Task: estimate the r²SCAN+rVV10 shifted to the HSE06 gap result for C7H15NO5 [P21].
Answer: refractive index for 589 nm light polarised parallel to the b-axis 1.61, n(589 nm) at 18° from the a axis 1.62 and RI at 589 nm (17° from the c axis) 1.62

Task: estimate the HSE06 hybrid DFT result for AgTaS3 [Cmcm].
Answer: computed direct band gap 0.81 eV, computed E_g^SOC 0.41 eV and computed minimum vertical band gap in the presence of SOC 0.82 eV

Task: estimate the PET-OMAD-S (machine-learned potential) result for ZrNbSe4 [I-4m2] (-1.5% uniaxial strain along [001]).
Answer: V/N 22.5 A^3/atom

Q: What does rVV10 give for a neutral Rb interstitial in RbO8 [P4/mmm] (36-atom cell, Rb-rich)?
A: The ΔE_f is -1.92 eV.

Q: What does r2SCAN meta-GGA give for FePd2Cd [P4/mmm]?
A: The V/N is 15.5 A^3/atom.

Task: estimate the DFT-LDA result for the (100) surface of Sc3SiN [P4/mbm] (9.1 Å film).
Answer: DOS within ~0.2 eV of E_F 0.945 states/eV per atom

Task: estimate the r²SCAN+rVV10 result for C10H13AgO2S2 [P-1].
Answer: energy above the convex hull 154 meV per atom, E_coh 4.56 eV atom⁻¹ and crystal density 1.91 g cm⁻³

Q: What does r2SCAN meta-GGA give for Mn5HgS4Se2 [P3m1]?
A: The largest single-site spin moment (m_max) is 4.494 μ_B.

Q: What does r²SCAN+rVV10 give for C12N2Br2F8 [P21/c]?
A: The NN N–N separation is 1.27 Å, the nearest-neighbour bond length d(C–F) is 1.33 Å, the NN C–C separation is 1.38 Å, the nearest-neighbour bond length d(C–N) is 1.39 Å and the nearest-neighbour bond length d(C–Br) is 1.86 Å.

Q: What does r²SCAN+U shifted to the HSE06 gap give for NiPdO3 [R-3]?
A: The refractive index for 589 nm light polarised normal to the c axis is 3.26 and the n (E ∥ c, λ = 589 nm) is 3.28.

Task: estimate the GGA-PBEsol result for SrGeS2 [Pm].
Answer: v_t (polycrystal) 2.710 km s⁻¹ and Debye temperature Θ_D from the average sound velocity 317.2 K

Q: What does r2SCAN meta-GGA give for Ta3PdCu [I4mm]?
A: The V_zz(Pd) is -2.42 ×10²¹ V/m², the asymmetry parameter η of the Pd EFG tensor is 0.00, the absolute value of eQV_zz/h at the palladium nucleus is 38.6 MHz, the highest-frequency Pd NQR line is 11.6 MHz, the V_zz(Cu) is -0.45 ×10²¹ V/m² and the asymmetry parameter η of the Cu EFG tensor is 0.00.

Q: What does r2SCAN meta-GGA give for LiMg2ScS4 [P2/m]?
A: The DOS effective mass m_d* of the conduction band is 1.1 m₀, the effective DOS N_c (T = 300 K) is 2.9e+19 per cm³, the energy difference between the first and second conduction bands is 1.34 eV, the effective mass of a hole (m*_h) is 0.97 m₀, the density-of-states mass m_d* for holes is 1.5 m₀ and the 300 K effective density of valence-band states N_V is 4.7e+19 per cm³.

Task: estimate the r²SCAN+rVV10 result for RbCdAuS2 [Pcca].
Answer: V_zz(Rb) 2.98 ×10²¹ V/m², asymmetry parameter η of the Rb EFG tensor 0.02, absolute value of eQV_zz/h at the rubidium nucleus 9.62 MHz, highest-frequency Rb NQR line 4.81 MHz, V_zz(Cd) 8.52 ×10²¹ V/m² and asymmetry parameter η of the Cd EFG tensor 0.05

Q: What does r2SCAN meta-GGA give for Rb2BiMoO4(PO4) [Ibca] (at 300 K)?
A: The phonon frequency below which 50% of the heat is carried is 62 cm⁻¹.

Task: estimate the r²SCAN+rVV10 with HSE06 band edges result for a Te self-interstitial in AgCuAl2Te4 [I-4] (in the growth that favours it most) (remark: further charges may be stable).
Answer: formation energy at the VBM for charge state +2 2.15 eV, formation energy at the VBM for charge state +1 1.76 eV, formation energy at the VBM for charge state 0 2.09 eV, formation energy at the VBM for charge state -1 4.10 eV and formation energy at the VBM for charge state -2 5.96 eV

Task: estimate the r²SCAN with HSE06's shift result for glassy Sb54Si14Se32 (remark: a learned potential made the glass).
Answer: optical constant n at 1550 nm 4.397

Task: estimate the Slack's formula on r²SCAN's elastic constants result for KNa5AlAs3 [P-1].
Answer: phonon thermal conductivity at T = 300 K (Slack model) 1.8 W m-1 K-1

Q: What does r2SCAN meta-GGA give for RaSrPdO2F2 [I4mm]?
A: The unscreened plasma energy of the conduction electrons is 1.66 eV, the lowest bare plasma energy over all polarisations is 0.02 eV, the first (lowest) plasmon energy is 0.79 eV, the interband threshold energy E_ib is 1.18 eV, the extent of the optically clear region above the plasmon energy is 0.39 eV and the absorptance averaged over the solar spectrum in the opaque limit is 83 %.

Q: What does r2SCAN meta-GGA give for YGa3 [R-3m]?
A: The Re(ε) at 633 nm is -14 and the imaginary permittivity ε″ at 633 nm is 33.

Q: What does DFT-LDA give for the (11-20) surface of Ti3CoS6 [R-3] (5.7 Å film) (remark: doubtful: it includes the strain energy of another functional's geometry)?
A: The surface energy per unit area is 1.03 J/m².

Q: What does r²SCAN+U+rVV10 give for CuMnCl5 [C2/c]?
A: The energy above the convex hull is 60 meV per atom and the crystal density is 3.10 g cm⁻³.

Task: estimate the HSE06 hybrid DFT result for a neutral S vacancy (next to 3 In and 1 Sn) in MnSnIn4S8 [R3m] (28-atom cell) (remark: not the ground state).
Answer: largest single-site spin moment (m_max) 4.271 μ_B

Task: estimate the r²SCAN+rVV10 result for ordered Hg0.8Zn0.2Se [R3m].
Answer: rigidity modulus 14 GPa and tensile modulus 39 GPa

Task: estimate the r²SCAN+U+rVV10 result for InCrF3 [P-1].
Answer: dE_g/dP -111 meV/GPa, computed bandgap volume deformation potential α_V 2.45 eV, computed slope of the minimum direct gap vs. ln(V/V_0) 3.24 eV, volume dependence of the magnetic moment, ∂ln m/∂ln V 0.23 and modulus of hydrostatic compression 22.0 GPa

Task: estimate the r²SCAN+D4 result for LaCu2F6 [C2/m].
Answer: total magnetic moment per atom 0.11 Bohr magnetons per atom

Q: What does r²SCAN with HSE06 band edges give for Al on Zr's site in Sr2ZrO4 [Pbam] (in the growth that favours it most)?
A: The formation energy at the VBM for charge state +1 is 1.11 eV, the formation energy at the VBM for charge state 0 is 2.21 eV and the formation energy at the VBM for charge state -1 is 3.17 eV.

Q: What does r²SCAN + SOC give for electron transport in Cu2SiO3 [Cmc21]?
A: The thermoelectric power at 900 K and a carrier density of 1e+18 cm⁻³ is -611 μV K⁻¹, the thermoelectric power at 900 K and a carrier density of 1e+19 cm⁻³ is -414 μV K⁻¹, the thermoelectric power at 900 K and a carrier density of 1e+20 cm⁻³ is -223 μV K⁻¹ and the thermoelectric power at 900 K and a carrier density of 1e+21 cm⁻³ is -76 μV K⁻¹.

Task: estimate the r²SCAN with HSE06 band edges result for Hf vacancy in LaCuHf2N4 [Cmcm] (in equilibrium with the phases into which the crystal would decompose).
Answer: formation energy at the VBM for charge state -3 5.14 eV and formation energy at the VBM for charge state -4 6.06 eV

Task: estimate the r²SCAN+U result for Ba4CaCu2Cr4F28 [C2].
Answer: formation energy per atom -3.27 eV atom⁻¹

Task: estimate the r²SCAN shifted to the HSE06 gap result for BaPdSeO6 [P312].
Answer: direct absorption edge (α = 1 μm⁻¹) 3.34 eV, computed E_onset − E_g 0.10 eV, direct absorption edge (α = 10 μm⁻¹) 3.63 eV, α_dir(589 nm) 0.00 per μm and photovoltaic efficiency limit of a 0.5 μm film from direct optical transitions 2.1 %

Q: What does r2SCAN meta-GGA give for NiAs-type MnAs?
A: The density of states at the Fermi level is 0.40 per eV per atom.